First-principles data

We ran DFT (PBEsol) on Li3AsO4 (space group Pmn2_1) and found that its conventional cell volume (Z = 2) is 168.6 Å³ and its volume per atom is 10.53 Å³.

When SnMgO2 (space group P4mm) is calculated with vdW-DF, the unit cell volume (Z = 1) is 79.36 Å³.

When Cr2Si (space group P-3m1) is calculated with DFT (PBE) (remark: doubtful), the unit-cell volume (6 atoms) is 71.52 Å³.

When Si3C2Ge (space group Imm2) is calculated with hybrid DFT (HSE06), the volume of the conventional unit cell is 156.6 Å³, the number of formula units Z is 2 and the volume per atom is 13.05 Å³.

When MgZnSiO4 (space group Imma) is calculated with DFT (r2SCAN), the volume of the conventional unit cell (28 atoms) is 266.0 Å³ and the volume per atom is 9.500 Å³.

We ran DFT (r2SCAN) on AgO2 (space group Pnnm) and found that its conventional cell volume (Z = 2) is 75.12 Å³.

We ran DFT (r2SCAN) on ZrCr2Se (space group Cmcm) (remark: not the ground state; doubtful) and found that its cell volume V (Z = 4) is 251.7 Å³ and its volume per atom is 15.73 Å³.

When GeSi7 (space group P63mc) is calculated with DFT (r2SCAN), the cell volume V (16 atoms) is 326.2 Å³.

When ZnAlON (space group P3m1) is calculated with hybrid DFT (HSE06), the unit cell volume (Z = 1) is 44.00 Å³.

When In2AlBN4 (space group Pm) is calculated with DFT (PBEsol), the unit cell volume is 90.29 Å³ and the number of atoms in the cell is 8.

We ran r²SCAN+rVV10 on Mg2CdZn2Se5 (space group Imm2) and found that its unit cell volume is 499.4 Å³ and its number of formula units Z is 2.

We ran DFT (PBE) on CoW2 (space group Fm-3m) and found that its volume of the conventional unit cell (12 atoms) is 191.3 Å³ and its volume per atom is 15.95 Å³.

We ran PET-MAD-S 1.6+D3(BJ) (machine-learned potential) on Ba2ZrSnO6 (space group Fm-3m) and found that its unit cell volume is 574.1 Å³ and its number of atoms in the cell is 40.

We ran WC on SrZnSi2N4 (space group I-4) and found that its conventional cell volume is 188.6 Å³, its number of formula units Z is 2 and its volume per atom is 11.79 Å³.

When 6H-ZnS is calculated with MACE-MPA-0 (machine-learned potential), the cell volume V is 242.7 Å³, the number of atoms in the cell is 12 and the volume per atom is 20.22 Å³.

We ran PET-MAD-S 1.6 (machine-learned potential) on SnGe4Si7 (space group P3m1) and found that its conventional cell volume (12 atoms) is 264.7 Å³.